1. Mn4Fe3Ga2 [No. 2]: DFT (r2SCAN) energy above the hull (EAH) 83 meV per atom, cohesive energy 3.68 eV atom⁻¹, Fermi-level density of states 0.51 per eV per atom, bare electronic specific heat coefficient γ 10.80 mJ/(mol K²), theoretical density 7.27 g cm⁻³
2. La3CoBi [No. 6]: r²SCAN+rVV10 energy above the hull (EAH) 50 meV per atom, cohesive energy 4.58 eV atom⁻¹, Fermi-level density of states 0.60 per eV per atom, bare electronic specific heat coefficient γ 7.10 mJ/(mol K²), theoretical density 7.67 g cm⁻³, ΔEf with SOC -0.526 eV atom⁻¹